First-principles data

- Sr2CuNSe (P4/mmm): r²SCAN shifted to the HSE06 gap computed offset of the absorption onset above the band gap 0.69 eV, lowest photon energy with direct absorption coefficient α_dir ≥ 10 μm⁻¹ 2.44 eV, direct absorption coefficient at 589 nm 6.4 per μm, ideal solar cell efficiency for a 0.5 μm thick absorber with direct absorption only 14.4 %
- CsRbSn2Bi2 (P3m1): r²SCAN+rVV10 shifted to the HSE06 gap computed offset of the absorption onset above the band gap 0.10 eV, lowest photon energy with direct absorption coefficient α_dir ≥ 10 μm⁻¹ 1.38 eV, direct absorption coefficient at 589 nm 32 per μm, ideal solar cell efficiency for a 0.5 μm thick absorber with direct absorption only 1.3 %